DFT results

Compound & Symmetry & Method & Formation energy [eV per atom] \\
\hline
Cs$_{12}$Ag$_{5}$BiCuV$_{5}$Te$_{24}$ & P1, No. 1 & r2SCAN+rVV10 & -0.7 \\